DFT results

compound	space group	functional	remark	result
Li2B3N3I2	P321, trigonal	rev-vdW-DF2	-	unit cell volume 179.1 Å³; number of formula units Z 1
rutile-type SiO2	-	r2SCAN	-	conventional cell volume 46.76 Å³; number of atoms in the cell 6; volume per atom 7.793 Å³
Ba3TaP4	Pnma, orthorhombic	r2SCAN+rVV10	-	cell volume V 923.5 Å³; number of formula units Z 4
Hf6C3N	C2, monoclinic	r2SCAN	-	unit-cell volume 294.0 Å³; number of atoms in the cell 20
In(NH3)F3	Aem2	r2SCAN+rVV10	-	conventional cell volume (Z = 4) 339.5 Å³
EuGeN2	P3m1, trigonal	PET-OMat-S (machine-learned potential)	-	unit cell volume (4 atoms) 65.17 Å³
YAl2	Fd-3m, cubic	WC	-	unit cell volume 476.3 Å³; number of formula units Z 8
Ge2MgSSe2	P-3m1, trigonal	SCAN+rVV10	-	unit-cell volume 124.5 Å³; number of formula units Z 1
CdMnSeTe	R3m, rhombohedral	PET-OMat-S (machine-learned potential)	not the ground state	volume of the conventional unit cell (hexagonal axes, 12 atoms) 368.3 Å³
LaPtNiSi2	I4mm	PBEsol	-	unit cell volume 170.4 Å³; number of atoms in the cell 10
CV2	P-3m1, trigonal	PBE	-	unit-cell volume (3 atoms) 32.97 Å³
hexagonal PuH3	P63/mmc, hexagonal	r2SCAN	-	unit cell volume 81.84 Å³; number of atoms in the cell 8
Y2AgMg	Fm-3m, cubic	r2SCAN	-	cell volume 410.4 Å³; number of atoms in the cell 16
Ga2Al5P4As3	R3m, rhombohedral	r2SCAN	-	conventional cell volume (hexagonal axes, 42 atoms) 900.0 Å³
tetragonal YNbO4	I41/a	r2SCAN	-	unit cell volume 296.7 Å³; number of formula units Z 4
Ni2PdSn	P4/mmm	PBEsol	-	unit cell volume 54.30 Å³; number of atoms in the cell 4
NiPd3Au2Sn8	Pm	HSE06	-	volume of the conventional unit cell (14 atoms) 298.7 Å³
TiRhCu	C2/c, monoclinic	r2SCAN+SOC	-	cell volume V (12 atoms) 166.0 Å³; volume per atom 13.84 Å³
Ca6SeTe4S	C2/m, monoclinic	PBEsol	-	unit cell volume (Z = 2) 689.9 Å³
Ti2Si	P-62m, hexagonal	r2SCAN	-	cell volume V (9 atoms) 140.9 Å³; volume per atom 15.66 Å³
Sn2Ge3C	Cm, monoclinic	LDA	-	conventional cell volume 261.0 Å³; number of atoms in the cell 12
KAgThCl6	P-3, trigonal	r2SCAN+rVV10	-	unit-cell volume (18 atoms) 440.5 Å³; volume per atom 24.47 Å³
Tb2Rh3Sn5	Cmc21, orthorhombic	r2SCAN	-	cell volume V (Z = 4) 842.4 Å³
In5Sn	Cmmm, orthorhombic	PBEsol	-	unit cell volume (Z = 2) 308.8 Å³
Hf2TaSe4Te2	C2/m, monoclinic	rVV10	-	conventional cell volume (Z = 2) 485.0 Å³
Cu2Al4AsPSe4	C222, orthorhombic	PBEsol	doubtful: it relaxed to a cell whose proportions differ from the given one's by over 8%	cell volume 516.3 Å³; number of formula units Z 2
Sc6TaVO2	Fm-3m, cubic	HSE06	-	cell volume 700.2 Å³; number of formula units Z 4; volume per atom 17.51 Å³
ZnYPd2	P4/mmm, tetragonal	HSEsol	-	volume of the conventional unit cell 69.11 Å³; number of atoms in the cell 4; volume per atom 17.28 Å³
CrB-type NbB	Cmcm, orthorhombic	MS-B86bl	-	conventional cell volume (8 atoms) 91.06 Å³
Y6WO12	R-3, rhombohedral	r2SCAN	-	unit cell volume (hexagonal axes, 57 atoms) 771.0 Å³; volume per atom 13.53 Å³
Pt2ThSe4	C2/m, monoclinic	r2SCAN+rVV10	-	volume of the conventional unit cell 332.6 Å³; number of atoms in the cell 14; volume per atom 23.76 Å³
Li2MgI4	Cmmm	TM	-	unit cell volume (14 atoms) 410.4 Å³